Calculated properties

tetragonal Mn-Zn-Al compound MnZn6Al (P4/mmm, No. 123)
functional: r2SCAN
mean Bader basin volume (Mn): 13.0 Å³
mean Bader basin volume (Zn): 15.0 Å³
mean Bader basin volume (Al): 11.9 Å³

tetragonal Fe-Rh compound FeRh8 (I4/mmm, No. 139)
functional: r2SCAN
mean Bader basin volume (Fe): 10.0 Å³
mean Bader basin volume (Rh): 14.1 Å³

Cr2PdC (R3m)
functional: r2SCAN
mean Bader basin volume (Cr): 9.5 Å³
mean Bader basin volume (Pd): 18.8 Å³
mean Bader basin volume (C): 10.1 Å³

orthorhombic LaMnSi2 (lanthanum manganese silicide) (Pnma, No. 62)
functional: r2SCAN
mean Bader basin volume (La): 21.7 Å³
mean Bader basin volume (Mn): 14.4 Å³
mean Bader basin volume (Si): 21.2 Å³

CeTl2Sn (P4/mmm)
functional: r2SCAN
mean Bader basin volume (Ce): 22.9 Å³
mean Bader basin volume (Tl): 28.5 Å³
mean Bader basin volume (Sn): 30.5 Å³

tetragonal Ca2Mn2O12Si3 (I4_1/acd, No. 142)
functional: r2SCAN+U
mean Bader basin volume (Ca): 10.7 Å³
mean Bader basin volume (Mn): 6.7 Å³
mean Bader basin volume (Si): 2.9 Å³
mean Bader basin volume (O): 13.5 Å³

tetragonal Fe-Pd-Pt compound Fe4Pd4Pt (I4/mmm, No. 139)
functional: r2SCAN
mean Bader basin volume (Fe): 11.4 Å³
mean Bader basin volume (Pd): 15.5 Å³
mean Bader basin volume (Pt): 17.9 Å³

Ca4Ni3Bi8 (P-4m2)
functional: r2SCAN+rVV10
mean Bader basin volume (Ca): 14.7 Å³
mean Bader basin volume (Ni): 16.8 Å³
mean Bader basin volume (Bi): 35.7 Å³

ScTi2 (Cmcm)
functional: r2SCAN
mean Bader basin volume (Sc): 14.8 Å³
mean Bader basin volume (Ti): 22.3 Å³

monoclinic SbSnTe2Y4 (P2/m, No. 10)
functional: r2SCAN+rVV10
mean Bader basin volume (Y): 17.2 Å³
mean Bader basin volume (Sn): 42.0 Å³
mean Bader basin volume (Sb): 41.9 Å³
mean Bader basin volume (Te): 42.0 Å³

triclinic As4O11Yb4 (P1, No. 1)
functional: r2SCAN
mean Bader basin volume (Yb): 14.1 Å³
mean Bader basin volume (As): 15.3 Å³
mean Bader basin volume (O): 14.0 Å³

triclinic CCl18NaW6 (P1, No. 1)
functional: r2SCAN+U+rVV10
mean Bader basin volume (Na): 9.3 Å³
mean Bader basin volume (W): 12.9 Å³
mean Bader basin volume (C): 11.0 Å³
mean Bader basin volume (Cl): 27.6 Å³

tetragonal Sc2InAlC (scandium indium aluminum carbide) (P4/mmm, No. 123)
functional: r2SCAN
mean Bader basin volume (Sc): 11.3 Å³
mean Bader basin volume (In): 33.0 Å³
mean Bader basin volume (Al): 10.5 Å³
mean Bader basin volume (C): 19.0 Å³

tetragonal TlAlSe2 (thallium aluminum selenide) (I4/mcm, No. 140)
functional: r2SCAN+rVV10
mean Bader basin volume (Tl): 26.8 Å³
mean Bader basin volume (Al): 6.3 Å³
mean Bader basin volume (Se): 35.2 Å³

Dy2Pt7In16 (Cmmm)
functional: r2SCAN
mean Bader basin volume (Dy): 17.7 Å³
mean Bader basin volume (Pt): 25.1 Å³
mean Bader basin volume (In): 20.7 Å³

ZrCo2Ga5 (I4/mmm)
functional: r2SCAN
mean Bader basin volume (Zr): 14.8 Å³
mean Bader basin volume (Co): 12.3 Å³
mean Bader basin volume (Ga): 15.2 Å³

monoclinic Y-Ni-Sn compound Y3NiSn3 (C2/m, No. 12)
functional: r2SCAN
mean Bader basin volume (Y): 17.6 Å³
mean Bader basin volume (Ni): 19.4 Å³
mean Bader basin volume (Sn): 33.0 Å³

Sc3TiZn4 (P4/mmm)
functional: r2SCAN
mean Bader basin volume (Sc): 12.2 Å³
mean Bader basin volume (Ti): 13.1 Å³
mean Bader basin volume (Zn): 23.0 Å³

triclinic C13H14BrNO3S (P-1, No. 2)
functional: r2SCAN+rVV10
mean Bader basin volume (C): 10.7 Å³
mean Bader basin volume (H): 5.6 Å³
mean Bader basin volume (O): 17.2 Å³
mean Bader basin volume (N): 13.2 Å³
mean Bader basin volume (S): 5.0 Å³
mean Bader basin volume (Br): 36.9 Å³

Y2Cu5Ga3 (Ibam)
functional: r2SCAN
mean Bader basin volume (Y): 15.8 Å³
mean Bader basin volume (Cu): 16.3 Å³
mean Bader basin volume (Ga): 17.5 Å³

orthorhombic ordered Ba0.75Sr0.25SnO3 (Pmmm, No. 47)
functional: r2SCAN
mean Bader basin volume (Ba): 21.6 Å³
mean Bader basin volume (Sr): 16.9 Å³
mean Bader basin volume (Sn): 9.4 Å³
mean Bader basin volume (O): 13.3 Å³

Heusler HoPd2Sn
functional: r2SCAN
mean Bader basin volume (Ho): 14.7 Å³
mean Bader basin volume (Pd): 20.1 Å³
mean Bader basin volume (Sn): 20.7 Å³

tetragonal Mg2RhSi2 (magnesium rhodium silicide) (P4/mbm, No. 127)
functional: r2SCAN
mean Bader basin volume (Mg): 5.9 Å³
mean Bader basin volume (Rh): 24.8 Å³
mean Bader basin volume (Si): 22.0 Å³

VSiP (C2/m)
functional: r2SCAN
mean Bader basin volume (V): 9.1 Å³
mean Bader basin volume (Si): 13.2 Å³
mean Bader basin volume (P): 14.5 Å³